LuTaO₄ (101) [I4₁/a, #88] (O termination above Lu) was studied in DFT (r2SCAN), where its depth of empty surface states below the conduction band minimum equals 0.30 eV and its azimuthally averaged tensile surface stress equals 2.6 N/m.